Calculated properties

BaSrCa$_2$Te$_4$ [P2/m, monoclinic]
functional: r²SCAN+rVV10
formation enthalpy: -2.0 eV atom⁻¹

HfPt$_4$Se$_7$Te$_3$ [P3m1, trigonal]
functional: DFT-HSE06
remark: doubtful: it includes the strain energy of another functional's geometry
formation enthalpy: -0.7 eV atom⁻¹

TaNiGe [Pnma, orthorhombic]
functional: DFT-r2SCAN
formation enthalpy: -0.5 eV atom⁻¹

DyGaO$_3$ [Pnma, orthorhombic]
functional: DFT-r2SCAN
formation enthalpy: -3.0 eV atom⁻¹

Ag$_5$AuSn$_2$ [Amm2, orthorhombic]
functional: DFT-HSE06
formation enthalpy: 0.0 eV atom⁻¹

Pt$_7$CrN$_{16}$ [R$\bar{3}$, rhombohedral]
functional: DFT-r2SCAN
formation enthalpy: 0.3 eV atom⁻¹

Li$_7$O$_3$ [P$\bar{3}$m1, trigonal]
functional: DFT-r2SCAN
formation enthalpy: -1.8 eV atom⁻¹

KInTe$_2$ [I$\bar{4}$2d, tetragonal]
functional: r²SCAN+rVV10
formation enthalpy: -0.8 eV atom⁻¹

CeAuSi [P6$_3$mc, hexagonal]
functional: TM
remark: doubtful: it includes the strain energy of another functional's geometry
formation enthalpy: -0.7 eV atom⁻¹

Na$_2$PbBr$_4$ [Cmmm, orthorhombic]
functional: PET-OMAD-S (machine-learned potential)
formation enthalpy: -1.4 eV atom⁻¹

KNaTa$_2$O$_6$ [Fm$\bar{3}$m, cubic]
functional: DFT-HSE06
formation enthalpy: -2.8 eV atom⁻¹

In$_2$Se$_3$ [P6$_3$mc, hexagonal]
functional: optB86b-vdW
formation enthalpy: -0.5 eV atom⁻¹
observed: In2Se3 (phase not stated): formation enthalpy -82 kcal/mol (298 K)

GeO [R3]
functional: DFT-r2SCAN
formation enthalpy: -1.2 eV atom⁻¹
observed: GeO (phase not stated): formation enthalpy -261.9 kJ/mol (298 K)

VHf2SSe5 [Cm]
functional: r²SCAN+D3(BJ)
formation enthalpy: -1.3 eV atom⁻¹

BaMgCu [P4/nmm, tetragonal]
functional: WC
remark: doubtful: it relaxed to a cell whose proportions differ from the given one's by over 8%
formation enthalpy: 0.0 eV atom⁻¹

Hf$_5$Sb$_4$ [I4/m, tetragonal]
functional: DFT-PBEsol
formation enthalpy: -0.5 eV atom⁻¹